First-principles data

NiSi2P3 in Cc by PBEsol, quasi-harmonic to first order, at constant pressure, with the electrons' part, if any => heat capacity at constant pressure at 300 K by PBEsol 125.4 J/(mol K)
B7MoTiV in R-3m by PBEsol, quasi-harmonic to first order, at constant pressure, with the electrons' part, if any => heat capacity at constant pressure at 300 K by PBEsol 150 J/(mol K)
AcAlCaO4 in I4mm by PBEsol, quasi-harmonic to first order, at constant pressure => heat capacity at constant pressure at 300 K by PBEsol 142.1 J/(mol K)
La3Sb5V in P63/mcm by PBEsol, quasi-harmonic to first order, at constant pressure, with the electrons' part, if any => heat capacity at constant pressure at 300 K by PBEsol 227.7 J/(mol K)
Ni3Ti-type Pd3Ti by PBEsol, quasi-harmonic to first order, at constant pressure, with the electrons' part, if any => heat capacity at constant pressure at 300 K by PBEsol 97.2 J/(mol K)
Na3Y(BO3)2 in P212121 by PBEsol, quasi-harmonic to first order, at constant pressure, with the electrons' part, if any => heat capacity at constant pressure at 300 K by PBEsol 216 J/(mol K)
K3O12W4 in P4/mmm by PBEsol, quasi-harmonic to first order, at constant pressure => heat capacity at constant pressure at 300 K by PBEsol 372 J/(mol K)
AlN3SiSr in P21 by PBEsol, quasi-harmonic to first order, at constant pressure => heat capacity at constant pressure at 300 K by PBEsol 100.8 J/(mol K)
AlGeSiTh in Cmcm by PBEsol, quasi-harmonic to first order, at constant pressure => heat capacity at constant pressure at 300 K by PBEsol 96.8 J/(mol K)
YSi (yttrium monosilicide) in Pnma by PBEsol, quasi-harmonic to first order, at constant pressure, with the electrons' part, if any => heat capacity at constant pressure at 300 K by PBEsol 46.8 J/(mol K)
BaO6Rh3 in Cmcm by PBEsol, quasi-harmonic to first order, at constant pressure => heat capacity at constant pressure at 300 K by PBEsol 196 J/(mol K)
B2 NiGa in Pm-3m by PBEsol, quasi-harmonic to first order, at constant pressure, with the electrons' part, if any => heat capacity at constant pressure at 300 K by PBEsol 50.0 J/(mol K)
Heusler ScPd2Al in Fm-3m by PBEsol, quasi-harmonic to first order, at constant pressure => heat capacity at constant pressure at 300 K by PBEsol 98.0 J/(mol K)
Al2Hf6Pt in P-62m by PBEsol, quasi-harmonic to first order, at constant pressure, with the electrons' part, if any => heat capacity at constant pressure at 300 K by PBEsol 222.3 J/(mol K)
AlIr2Zn in Fm-3m by PBEsol, quasi-harmonic to first order, at constant pressure, with the electrons' part, if any => heat capacity at constant pressure at 300 K by PBEsol 94.0 J/(mol K)
Tl6Tm in Fm-3m by PBEsol, quasi-harmonic to first order, at constant pressure, with the electrons' part, if any => heat capacity at constant pressure at 300 K by PBEsol 181.3 J/(mol K)